According to r²SCAN+rVV10, CsCaSbI6 [P312] has a number of electrons in occupied 5p states per Cs atom of 6.0, an occupied Cs 5p band center relative to the valence band maximum of -7.41 eV, a number of electrons in occupied 5s states per Sb atom of 2.0, an occupied Sb 5s band center relative to the valence band maximum of -7.86 eV, a number of electrons in occupied 5p states per Sb atom of 2.4 and a number of electrons in occupied 5p states per I atom of 5.5.